r2SCAN meta-GGA gives CaCo₂P₂ [No. 139] an average QTAIM atomic volume of Ca of 12.0 Å³, an average QTAIM atomic volume of Co of 11.7 Å³ and an average QTAIM atomic volume of P of 17.4 Å³. r2SCAN meta-GGA predicts that Ac2CrTeO8 [P-1] has an average QTAIM atomic volume of Cr of 6.9 Å³, an average QTAIM atomic volume of Ac of 22.1 Å³, an average QTAIM atomic volume of Te of 8.8 Å³ and an average QTAIM atomic volume of O of 14.8 Å³.